Formula, Symmetry, Case, Functional, Result
tetragonal Tl2BaSb, P4/mmm, "wavelength: 633, thickness: 10", DFT-PBEsol, chroma C* 1; share of sunlight that a flat surface absorbs 32 %; transmittance of daylight through a film 10 nm thick 25 %; width of the hyperbolic range of photon energy 0.00 eV; contrast of the reflectance between polarisations at 633 nm 1 points
SrPd2In2, I4/mmm, "wavelength: 633, thickness: 10", DFT-PBEsol, chroma C* 27; share of sunlight that a flat surface absorbs 32 %; share of daylight that a film 10 nm thick passes 53 %; width of the hyperbolic range of photon energy 0.00 eV
tetragonal ThPoTe3, P4/nmm, "wavelength: 1100, thickness: 10", DFT-r2SCAN, chroma C* 8; share of sunlight that a flat surface absorbs 45 %; transmittance of daylight through a film 10 nm thick 46 %; width of the hyperbolic range of photon energy 0.60 eV; contrast of the reflectance between polarisations at 1100 nm 41 points
cubic PdV4Nb3, Im-3m, "wavelength: 633, thickness: 10", DFT-r2SCAN, chroma C* 7; share of sunlight that a flat surface absorbs 30 %; transmittance of daylight through a film 10 nm thick 16 %; width of the hyperbolic range of photon energy 0.00 eV; contrast of the reflectance between polarisations at 633 nm 0 points; mean absorption of a small sphere in water from 400 to 700 nm 11.6 μm² per μm³
tetragonal Au2Pd4YCa, I4/mmm, "wavelength: 633, thickness: 10", DFT-r2SCAN, chroma C* 4; share of sunlight that a flat surface absorbs 46 %; transmittance of daylight through a film 10 nm thick 23 %; width of the hyperbolic range of photon energy 0.00 eV; contrast of the reflectance between polarisations at 633 nm 10 points
trigonal Ta2BS2, P-3m1, "wavelength: 633, thickness: 10", DFT-r2SCAN, chroma C* 9; share of sunlight that a flat surface absorbs 56 %; share of daylight that a film 10 nm thick passes 60 %; width of the hyperbolic range of photon energy 1.30 eV
Ir3Se8, R-3, -, DFT-r2SCAN, chroma C* 2; lightness L* 73; redness a* -2; yellowness b* 0.00; share of sunlight that a flat surface absorbs 59 %; transmittance of daylight through a film 200 nm thick 0.0 %
BaCd2Sn2, I4/mmm, "wavelength: 508, thickness: 10", DFT-r2SCAN, chroma C* 0.00; share of sunlight that a flat surface absorbs 37 %; transmittance of daylight through a film 10 nm thick 26 %; width of the hyperbolic range of photon energy 0.27 eV; contrast of the reflectance between polarisations at 508 nm 6 points
tetragonal Sn2Hg2Sr, I4/mmm, "wavelength: 800, thickness: 10", DFT-PBEsol, chroma C* 2; share of sunlight that a flat surface absorbs 34 %; transmittance of daylight through a film 10 nm thick 19 %; width of the hyperbolic range of photon energy 0.40 eV; contrast of the reflectance between polarisations at 800 nm 1 points
PtZnSn, F-43m, "wavelength: 633, thickness: 10", DFT-PBE, chroma C* 23; share of sunlight that a flat surface absorbs 27 %; share of daylight that a film 10 nm thick passes 52 %; width of the hyperbolic range of photon energy 0.00 eV
tetragonal Nb3Sc2, I4/mmm, "wavelength: 633, thickness: 10", DFT-PBE, chroma C* 4; share of sunlight that a flat surface absorbs 36 %; share of daylight that a film 10 nm thick passes 23 %; width of the hyperbolic range of photon energy 0.00 eV
tetragonal zirconium silicon telluride, P4/nmm, "wavelength: 633, thickness: 10", DFT-PBE, chroma C* 4; share of sunlight that a flat surface absorbs 57 %; share of daylight that a film 10 nm thick passes 31 %; width of the hyperbolic range of photon energy 0.29 eV
hexagonal NiZrP, P6_3/mmc, "wavelength: 633, thickness: 10", DFT-r2SCAN, chroma C* 3; share of sunlight that a flat surface absorbs 52 %; share of daylight that a film 10 nm thick passes 31 %; width of the hyperbolic range of photon energy 0.00 eV
CaIrGa, Pnma, "wavelength: 633, thickness: 10", DFT-PBE, chroma C* 5; share of sunlight that a flat surface absorbs 40 %; share of daylight that a film 10 nm thick passes 21 %; width of the hyperbolic range of photon energy 0.00 eV
hexagonal Mg2BC, P6_3/mmc, -, r²SCAN+rVV10, chroma C* 8; lightness L* 87; redness a* 7; yellowness b* -4; least plasma energy over polarisations 7.27 eV; share of sunlight that a flat surface absorbs 20 %
CuIn2, Fm-3m, "wavelength: 633, thickness: 10", DFT-r2SCAN, chroma C* 5; share of sunlight that a flat surface absorbs 21 %; transmittance of daylight through a film 10 nm thick 10 %; width of the hyperbolic range of photon energy 0.00 eV; contrast of the reflectance between polarisations at 633 nm 0 points